Calculated properties

We ran r²SCAN on orthorhombic AcMg2Au in #63 and found that its formation energy from the elements is -0.53 eV per atom.

We ran r2SCAN+rVV10 on Hg3GeO4 in P1 and found that its formation energy from the elements is -0.88 eV per atom.

When orthorhombic Ag2CuCl2F in #36 is calculated with r2SCAN+rVV10, the formation energy from the elements is -0.81 eV per atom.

We ran r²SCAN on monoclinic Ag6ClF5 in #12 and found that its formation energy from the elements is -1.07 eV per atom.

When Ni5Ir in Cm is calculated with r²SCAN, the formation energy from the elements is 0.05 eV per atom.

We ran r2SCAN+rVV10 on orthorhombic Lu3GaSe2 in #71 and found that its formation energy from the elements is -1.51 eV per atom.

When monoclinic Ba5Cr3O13 in #4 is calculated with r2SCAN+U, the formation energy from the elements is -2.65 eV per atom.

We ran r2SCAN+rVV10 on tetragonal AgAu2NbTe4 in #111 and found that its formation energy from the elements is -0.25 eV per atom.